{"compound": "Pa₂NHSe₂", "space_group": "Ibam, orthorhombic", "method": "r2SCAN meta-GGA", "calculated band-gap energy (incl. SOC) [eV]": 0.00}
{"compound": "Ca7YPd8", "space_group": "Pmm2", "method": "r2SCAN meta-GGA", "ΔEf [eV per atom]": -0.7}
{"compound": "Y₃InS", "space_group": "Pm-3m, cubic", "method": "optB86b-vdW", "V/N [Å^3/atom]": 27}
{"compound": "CoRhIr", "space_group": "Imm2, orthorhombic", "method": "r2SCAN meta-GGA", "interband ε2 at 0.5 eV": 152, "interband ε2 at 0.75 eV": 111, "interband ε2 at 1 eV": 73, "interband ε2 at 1.25 eV": 56, "interband ε2 at 1.5 eV": 48, "interband ε2 at 2 eV": 40}